Computed values

formula & space group & method & result \\
\hline
Cu2HfGa & Fm-3m & r²SCANh & cell volume V (16 atoms) 231.5 Å³; volume per atom 14.47 Å³ \\
yttrium nickelate & R-3c & r²SCAN+U & conventional cell volume (hexagonal axes, Z = 6) 314.7 Å³; volume per atom 10.49 Å³ \\
LuB3O6 & Pca21 & DFT-r2SCAN & conventional cell volume (40 atoms) 333.2 Å³ \\
Ti2ON & P4/mmm & DFT-r2SCAN & cell volume V (4 atoms) 38.28 Å³ \\
Co3NiSi4 & R3 & PET-OMAD-S (machine-learned potential) & cell volume (hexagonal axes, Z = 3) 255.5 Å³ \\
NiPd2CuSn4 & C2/m & DFT-r2SCAN & unit-cell volume (Z = 2) 302.8 Å³ \\
Zr6FeCd5 & Immm & DFT-r2SCAN & unit-cell volume 495.2 Å³; number of formula units Z 2 \\
TiPS3 & C2/m & rev-vdW-DF2 & unit-cell volume (Z = 4) 379.1 Å³; volume per atom 18.95 Å³ \\
ScIrCoGa & F-43m & DFT-r2SCAN & unit cell volume 225.9 Å³; number of formula units Z 4 \\
YCo2Ge2 & I4/mmm & DFT-PBEsol & volume of the conventional unit cell (10 atoms) 152.5 Å³ \\
cubic strontium stannate & - & AM05 & volume of the conventional unit cell 67.35 Å³; number of atoms in the cell 5; volume per atom 13.47 Å³ \\
Sr3Cu2O5 & Immm & DFT-PBEsol & cell volume 273.5 Å³; number of formula units Z 2 \\
WMoIrPt & Pmmm & r²SCAN+SOC & unit cell volume 59.89 Å³; number of atoms in the cell 4 \\
La2InAl & Fm-3m & SevenNet-0 (machine-learned potential) & cell volume (16 atoms) 470.9 Å³ \\
NaSm3GeS7 & P6_3 & DFT-r2SCAN & unit cell volume 518.6 Å³; number of formula units Z 2 \\
ScAl7P8 & P-4m2 & r²SCANh & unit cell volume 338.1 Å³; number of formula units Z 1; volume per atom 21.13 Å³ \\